CaS(100) (Fm-3m) covered by PbZrO$_3$(001) (Pbam) by r2SCAN+rVV10 → work of separation W$_{sep}$ 1.70 J m⁻², minimum atom–atom distance between film and substrate 2.43 Å, interfacial dipole energy -0.160 eV